r2SCAN+rVV10 gives half-Heusler HfPdSn (F-43m) a shear modulus of 66 GPa and a Young's modulus of 172 GPa.